Simulation summary

LiAgCu₂Cl₄ in No. 121
functional: HSE06 hybrid DFT
computed least direct gap: 2.85 eV
computed band gap with spin-orbit coupling: 2.78 eV

Fe₂Co₃Ga in No. 164
functional: DFT (PBEsol)
largest atomic moment: 2.77 μB
magnetisation: 1.68 T
size of the spin polarisation at Fermi level: 11 %
lead of parallel spins over the best other order: 85 meV per magnetic atom

amorphous Ni56Y36Si8
functional: r2SCAN meta-GGA
remark: a learned potential made the glass
density: 6.398 g/cm³
formation energy: -0.375 eV/atom

Ti3Te2 in I4/mmm
functional: r2SCAN+rVV10
log moment slope with log volume: 1.02
hydrostatic bulk modulus: 40.9 GPa

SrPtGa₆ in No. 123, neutral antisite platinum on the gallium sublattice (Pt_Ga) (5-fold site), 32-atom cell, μi = μi(pure element)
functional: PET-MAD-S 1.6 (machine-learned potential)
defect formation energy: -1.13 eV

SrTiSi₂O₇ in No. 63
functional: r2SCAN meta-GGA
rms displacement at 298 K (Sr, a): 0.084 Å
rms displacement at 298 K (Sr, b): 0.102 Å
rms displacement at 298 K (Sr, c): 0.081 Å
rms displacement at 298 K (Ti, a): 0.063 Å
rms displacement at 298 K (Ti, b): 0.080 Å
rms displacement at 298 K (Ti, c): 0.066 Å

TiNb₃C₄ in No. 65
functional: r2SCAN meta-GGA
net moment: 0.00 μB/atom

Cs2PuI5Cl in Cm
functional: r2SCAN+U
field gradient Vzz (Cl): 3.97 ×10²¹ V/m²
field gradient's asymmetry (Cl): 0.03
quadrupole coupling size (Cl): 7.85 MHz
highest NQR line (Cl): 3.93 MHz

Y₂AuAl in No. 123
functional: r2SCAN meta-GGA
states at the Fermi level per eV per atom of its element (Y 4d): 0.60
states at the Fermi level per eV per atom of its element (Au 5d): 0.092
states at the Fermi level per eV per atom of its element (Al 3p): 0.30

BaIrGa₃ in No. 2
functional: r2SCAN meta-GGA
resistivity times mean free path along worst axis: 111 ×10⁻¹⁶ Ω m²

La₂Rh₂PdSi₃ in No. 38
functional: r2SCAN meta-GGA
energy of formation: -1.10 eV/atom

BaCu₂F₆ in No. 11
functional: r2SCAN meta-GGA
bulk over shear modulus: 2.41
longitudinal sound speed: 4.03 km/s
transverse sound speed: 2.08 km/s
mean sound speed: 2.33 km/s
Debye temperature: 284 K
minimum lattice thermal conductivity: 0.76 W/(m K)

Ti₂P in No. 62
functional: r2SCAN meta-GGA
resistivity times mean free path along worst axis: 20.8 ×10⁻¹⁶ Ω m²

Sc₆IrGa₅ in No. 65
functional: r2SCAN meta-GGA
reflectance (450 nm): 51 %
reflectance (550 nm): 54 %
reflectance (633 nm): 57 %
reflectance (650 nm): 57 %

Y₃TaPt₁₂ in No. 123
functional: r2SCAN meta-GGA
mean Bader charge (Y): 1.80 e
mean Bader charge (Ta): 1.88 e
mean Bader charge (Pt): -0.61 e

Pb₃Zn₃WO₆(PO₄)₂ in No. 150
functional: r2SCAN meta-GGA
electron density of states mass: 4.4 m_e
effective density of conduction states at 300 K: 2.4e+20 per cm³
distance to the next conduction band: 0.20 eV
hole mass: 7.3 m_e
hole density of states mass: 14 m_e
effective density of valence states at 300 K: 1.3e+21 per cm³